Q: What does DFT (PBEsol) give for RhGe4 in P3121?
A: The cell volume V is 257.6 Å³ and the number of formula units Z is 3.

Q: What does DFT (PBE) give for ZrPdSb in Pnma?
A: The cell volume V (12 atoms) is 239.6 Å³.

Task: estimate the DFT (PBE) result for Ga3As2Sb in P3m1.
Answer: cell volume V (Z = 2) 310.1 Å³ and volume per atom 25.84 Å³

Q: What does r2SCAN+rVV10 give for B4CdN4 in No. 187?
A: The cell volume V is 295.6 Å³ and the number of atoms in the cell is 27.

Q: What does PET-MAD-S 1.6+D3(BJ) (machine-learned potential) give for F4NaSb in No. 166?
A: The cell volume V (hexagonal axes, Z = 3) is 250.7 Å³ and the volume per atom is 13.93 Å³.

Q: What does DFT (PBEsol) give for C2Mn2Sr in No. 139 (remark: doubtful: it relaxed to a cell whose proportions differ from the given one's by over 8%)?
A: The cell volume V (10 atoms) is 130.9 Å³.

Q: What does HSE06+D3(BJ) give for Ca2CdIBr5 in Cm?
A: The cell volume V (18 atoms) is 562.0 Å³ and the volume per atom is 31.22 Å³.

Q: What does vdW-DF-cx give for vulcanite CuTe in Pmmn?
A: The cell volume V (4 atoms) is 87.80 Å³.

Q: What does DFT (r2SCAN) give for Al2C2Zn in No. 122?
A: The cell volume V (Z = 4) is 233.0 Å³.

Q: What does DFT (PBEsol) give for As8Ga3V3 in No. 174?
A: The cell volume V is 324.5 Å³ and the number of atoms in the cell is 14.

Task: estimate the HSE06+D3 result for CaSnS3 in Pnma.
Answer: cell volume V (Z = 4) 407.2 Å³ and volume per atom 20.36 Å³

Task: estimate the r2SCAN+rVV10 result for C12H14Cl6N2Pu in No. 2.
Answer: cell volume V (70 atoms) 900.2 Å³

Q: What does DFT (r2SCAN) give for RbF3 in R-3m?
A: The cell volume V (hexagonal axes) is 197.9 Å³, the number of atoms in the cell is 12 and the volume per atom is 16.49 Å³.

Task: estimate the DFT (LDA) result for As4HfZr in No. 31.
Answer: cell volume V 216.6 Å³ and number of atoms in the cell 12

Q: What does PET-MAD-S 1.6 (machine-learned potential) give for KHSe in Ama2 (remark: doubtful: it relaxed to a cell whose proportions differ from the given one's by over 8%)?
A: The cell volume V is 416.7 Å³, the number of formula units Z is 4 and the volume per atom is 34.72 Å³.

Q: What does PET-MAD-S 1.6 (machine-learned potential) give for BaSe2 in No. 139?
A: The cell volume V (6 atoms) is 199.3 Å³.